We ran r2SCAN+rVV10 on PdZr2Se6 (No. 12) and found that its reflectance (450 nm) is 32 %, its reflectance (550 nm) is 37 %, its reflectance (633 nm) is 34 % and its reflectance (650 nm) is 33 %. When hexagonal Zr3Al3C5(0001)/B1 MgO(100) is calculated with r2SCAN+rVV10 (remark: this method failed a lab check: work of separation), the work of separation is 1.15 J/m². When pyrite platinum dinitride (T = 300 K) is calculated with DFT-r2SCAN, the median free path (heat carriers) is 630 nm, the median speed (heat carriers) is 3.7 km/s and the median lifetime (heat carriers) is 130 ps. We ran PET-MAD-S 1.6+D3(BJ) (machine-learned potential) on Au3NbTe4 (No. 215) ((110) biaxial strain, ε∥ = -3%, ε⊥ = 0) and found that its energy relative to the unstrained cell is 15.68 meV/atom and its mean in-plane stress, positive in tension is -3.109 GPa. We ran PBEsol+DMFT on PdSe2 (palladium diselenide) (No. 205) and found that its theoretical band gap is 0.00 eV. Measurements on PdSe2 (Pbca) find a band gap of 0.4 eV (thermal gap). When La6Zn2Ga (No. 69) is calculated with DFT-r2SCAN, the resistivity times mean free path along worst axis is 22.9 ×10⁻¹⁶ Ω m² and the spin polarisation of current is 0.0 %. When La2Ni3CuAs4 (No. 115) is calculated with DFT-r2SCAN, the interband ε2 (0.5 eV) is 63, the interband ε2 (0.75 eV) is 41, the interband ε2 (1 eV) is 26, the interband ε2 (1.25 eV) is 14, the interband ε2 (1.5 eV) is 13 and the interband ε2 (2 eV) is 15. When K6Na14MgTl18 (No. 200) is calculated with DFT-r2SCAN, the bulk modulus is 19 GPa. We ran r2SCAN+U on a neutral missing O atom in BiNi2BP2O10 (No. 11) (Wyck. 4f, frac. coords [0.43, 0.05, 0.18], O-rich regime) and found that its change of net moment is 0.0 μB. When V2Mo2O11 (R-3m) is calculated with r2SCAN+rVV10, the energy above hull is 117 meV/atom, the cohesive energy is 5.72 eV/atom and the density is 3.80 g/cm³. We ran r2SCAN+rVV10 shifted to the HSE06 gap on C9H11BrN2O3 (P-1) and found that its refractive index at long wavelengths is 1.73, its electronic permittivity is 2.99, its refractive index at 589 nm is 1.77, its birefringence at long wavelengths is 0.306, its birefringence at 589 nm is 0.348 and its Abbe number is 25. We ran r2SCAN+rVV10 on Rh2CuTe (No. 225) and found that its theoretical band gap is 0.00 eV. When the (1 1 0) surface plane of Ag (metallic silver) (outermost layer Ag, subsurface Ag) is calculated with DFT-r2SCAN, the tensile surface stress averaged over directions is 0.7 N/m. We ran DFT-r2SCAN on Cu6AuGe (No. 187) and found that its interband ε2 (0.5 eV) is 124, its interband ε2 (0.75 eV) is 95, its interband ε2 (1 eV) is 57, its interband ε2 (1.25 eV) is 42, its interband ε2 (1.5 eV) is 23 and its interband ε2 (2 eV) is 13. When Mn-cordierite (Mn2Al4Si5O18) is calculated with r2SCAN+U shifted to the HSE06 gap, the refractive index at long wavelengths is 1.53, the electronic permittivity is 2.34, the refractive index at 589 nm is 1.54, the birefringence at long wavelengths is 0.026, the birefringence at 589 nm is 0.027 and the Abbe number is 71. When Mn2Al4Si5O18 (Cccm) is measured, the refractive index is 1.558 (cordierite, single crystal, at 589 nm, greatest principal value). We ran r2SCAN+rVV10 on SrTeSe2 (No. 6) and found that its mean Bader charge (Sr) is 1.53 e, its mean Bader charge (Te) is 0.21 e and its mean Bader charge (Se) is -0.87 e. We ran DFT-r2SCAN on NdCrS3 (Pnma) (at 600 K) and found that its median speed (heat carriers along the best direction) is 2.0 km/s and its median lifetime (heat carriers along the best direction) is 3.1 ps. We ran r2SCAN+rVV10 on the (0 2 1) surface plane of alpha-diarsenic triselenide (outermost layer half a plane of Se, subsurface 2 As (out of As3Se2), Se (out of AsSe), AsSe (out of As2Se), Se, Se, As, half a plane of Se and 2 Se, from the bulk band edges) and found that its surface ionization energy is 5.39 eV. We ran DFT-r2SCAN on CoPtGe4 (No. 166) and found that its electrons per atom (filled shells, Ge 4p) is 2.6 and its band centre from the Fermi level (filled shells, Ge 4p) is -4.30 eV. When HgTc2O8 (No. 164) is calculated with r2SCAN+rVV10, the mean electron effective mass is 3.30 m_e. We ran a dielectric-dependent hybrid + SOC on the junction between SrZrO3 and LaIn0.25Sc0.75O3 grown on SrZrO3(001) and found that its hole barrier from the first layer into the second is -0.569 eV, its theoretical first layer's gap is 5.925 eV and its theoretical second layer's gap is 6.322 eV. We ran r2SCAN+rVV10 on C14H18Cl2N2O2 (No. 2) and found that its electrons per atom (filled shells, C 2p) is 2.7, its band centre from the valence band top (filled shells, C 2p) is -5.26 eV, its electrons per atom (filled shells, H 1s) is 0.7, its band centre from the valence band top (filled shells, H 1s) is -5.81 eV, its electrons per atom (filled shells, O 2p) is 4.7 and its band centre from the valence band top (filled shells, O 2p) is -3.38 eV. We ran PET-MAD-S 1.6 (machine-learned potential) on LiSbF6 (lithium antimony hexafluoride) (No. 225) and found that its shear modulus (Hill average) is 17.65 GPa, its Young's modulus (Hill average) is 45.33 GPa, its elastic constant C11 is 64.69 GPa, its elastic constant C12 is 20.10 GPa, its elastic constant C44 is 15.09 GPa and its Poisson's ratio (Hill average) is 0.284. When CaIrF6 (No. 12) is calculated with r2SCAN+rVV10, the energy above hull is 23 meV/atom, the cohesive energy is 4.52 eV/atom, the density is 5.42 g/cm³, the formation energy with spin-orbit coupling is -2.659 eV/atom and the cohesive energy with spin-orbit coupling is 4.46 eV/atom. We ran DFT-r2SCAN on La3Pt2CuIn3 (No. 189) and found that its electron phonon coupling lambda is 0.40, its three lowest branches share of lambda is 18 %, its superconducting temperature is 0.20 K, its superconducting temperature anisotropic is 0.21 K, its superconducting temperature by McMillan's formula is 0.23 K and its superconducting temperature by Allen and Dynes formula is 0.23 K. We ran DFT-r2SCAN on FeCo2Sn3 (No. 51) and found that its bulk modulus is 102 GPa. We ran DFT-r2SCAN on Ca4PdAu (No. 15) and found that its plasma frequency is 2.93 eV, its rms Fermi velocity is 4.31 ×10⁵ m/s, its resistivity times mean free path is 26.5 ×10⁻¹⁶ Ω m², its lowest plasma frequency is 2.48 eV, its highest plasma frequency is 3.54 eV and its resistivity times mean free path along best axis is 18.9 ×10⁻¹⁶ Ω m². When the hexagonal Si3N4(0001)/cubic GaP(111)B interface is calculated with r2SCAN+rVV10 with HSE06 band edges, the valence offset (film less substrate) is -1.08 eV and the conduction offset (film less substrate) is 2.50 eV. When BaSr(O2)2 (C2/m) is calculated with r2SCAN+rVV10, the volume is 15.2 Å³/atom. We ran DFT-r2SCAN on Ta2InB (No. 194) and found that its shear modulus is 107 GPa, its Young's modulus is 266 GPa, its Poisson ratio is 0.24, its density is 12.5 g/cm³, its hydrostatic bulk modulus is 169 GPa and its universal anisotropy index is 0.05. We ran r2SCAN + SOC on Ra2HgO2Br2 (C2/m) and found that its valence spin splitting is 0.00 meV, its valence spin splitting coefficient α is 0.00 eV Å, its conduction spin splitting is 0.00 meV and its conduction spin splitting coefficient α is 0.00 eV Å. We ran DFT-HSE06 on La3Y2NpN6 (No. 12) and found that its theoretical band gap is 0.00 eV.